Calculated properties

Compound; Symmetry; System; Method; Remark; Result
ordered Hg0.75Zn0.25Se; R3m, #160; -; Stillinger-Weber (force field); -; min. optical phonon freq. at Γ (imag. as negative) 30.40 1/cm
Nb14RhSn; Cmmm; -; r2SCAN meta-GGA; -; "interband ε2 at 3 eV 18; interband ε2 at 5 eV 15"
ordered Cd0.5Zn0.5Te; Pmc2_1, #26; under +4.5% shear between [100] and [001]; r2SCAN meta-GGA; without LO-TO splitting; top zone-centre optical mode 176 1/cm
LiAmF4; I4_1/a, #88; -; r2SCAN meta-GGA; -; "number of 6d electrons per americium atom in filled states 0.9; normalized first moment of the occupied Am 6d projected density of states about the VBM -5.57 eV; number of 5f electrons per americium atom in filled states 6.2; normalized first moment of the occupied Am 5f projected density of states about the VBM -0.35 eV; number of 2p electrons per fluorine atom in filled states 5.6; normalized first moment of the occupied F 2p projected density of states about the VBM -4.81 eV"
GeAsTe; Pnna, #52; -; r2SCAN+rVV10; -; "maximum phonon frequency 286 1/cm; highest longitudinal-optic mode frequency at the Brillouin zone centre 286 1/cm; ⟨ωph⟩ 148 1/cm; ΘD from the first moment of the phonon DOS 283 K; largest gap in the phonon spectrum 31 1/cm; ZPE 27.4 meV per atom"
C8H4O4Sn; C2; -; r2SCAN and r2SCAN+rVV10; signs depend on the cell's orientation; "electronic term of the EO tensor element r61 0.46 pm/V; electronic term of the EO tensor element r41 -0.46 pm/V; electronic term of the EO tensor element r12 0.38 pm/V; electronic term of the EO tensor element r52 -0.31 pm/V; electronic term of the EO tensor element r32 -0.94 pm/V; electronic term of the EO tensor element r43 -1.00 pm/V"
SnTaS2; P63/mmc; -; r2SCAN meta-GGA; -; ρλ product along the least favorable axis 65.4 ×10⁻¹⁶ Ω m²
Ca6N3HCl2; P-3m1, #164; -; r2SCAN meta-GGA; -; "mean atoms-in-molecules (AIM) charge on Ca 1.43 e; mean atoms-in-molecules (AIM) charge on N -2.02 e; mean atoms-in-molecules (AIM) charge on H -0.81 e; mean atoms-in-molecules (AIM) charge on Cl -0.86 e"